Task: estimate the r²SCAN+rVV10 result for K3Ce2HgS6 (space group C2/m, No. 12).
Answer: mean Bader charge on potassium atoms 0.81 e, mean Bader charge on cerium atoms 1.96 e, mean Bader charge on mercury atoms 0.63 e and mean Bader charge on sulfur atoms -1.16 e

Task: estimate the r2SCAN result for YU3P4 (space group Cmmm, No. 65).
Answer: mean Bader charge on yttrium atoms 1.80 e, mean Bader charge on uranium atoms 1.68 e and mean Bader charge on phosphorus atoms -1.71 e

Task: estimate the PET-MAD-S 1.6 (machine-learned potential) result for Ga3InNAs3 (space group Amm2, No. 38).
Answer: mean atomic volume 21.1 Å³/atom

Q: What does r²SCAN+rVV10 give for In16P12Te72 glass (at.%) (remark: a learned potential made the glass; this method failed its lab check; its conductivities tend to be low)?
A: The diffuson thermal conductivity (Allen-Feldman) at room temperature is 0.130 W m-1 K-1 and the 300 K thermal diffusivity is 0.112 mm²/s.